When unstrained SiC (β, cubic, F-43m) is measured, the density is 3.21 g/cm³ (theoretical). We ran PBEsol on β-carborundum (+1% (001) biaxial strain) and found that its density is 3.163 g/cm³, its mean distance to the nearest neighbour is 1.898 Å, its shortest distance from Si to its first shell of neighbours is 1.898 Å, its longest distance from Si to its first shell of neighbours is 1.898 Å and its strain normal to the (001) plane is -0.725 %. When MnSi(BO3)2 (R-3) is calculated with r²SCAN+U, the density is 3.84 g/cm³. When NaS2O3 (C2) is calculated with r²SCAN+rVV10, the density is 2.32 g/cm³, the energy above competing phases is 89 meV/atom and the cohesive energy is 4.04 eV/atom. We ran r²SCAN+D4 on triclinic C₆S₈ (P1̄, triclinic) and found that its density is 2.02 g/cm³ and its energy above competing phases is 353 meV/atom. We ran r2SCAN on Cs2NiIrO6 (P-3m1) and found that its density is 5.78 g/cm³ and its cohesive energy is 4.17 eV/atom. We ran PBE on Heusler CrFe₂Si and found that its density is 7.29 g/cm³, its energy above competing phases is 64 meV/atom, its cohesive energy is 4.89 eV/atom and its states at Fermi level is 0.87 per eV per atom. When V3In (P63/mmc) is calculated with PBE, the density is 7.05 g/cm³, the cohesive energy is 4.47 eV/atom and the states at Fermi level is 1.40 per eV per atom. When AgGaTe2 (I-42d) is measured, the density is 6.05 g/cm³ (chalcopyrite, X-ray) and the cohesive energy is 2.81 eV per atom (mass spectrometry). When AgGaTe2 (I-42d) is calculated with r2SCAN, the density is 5.85 g/cm³, the energy above competing phases is -43 meV/atom and the cohesive energy is 2.90 eV/atom.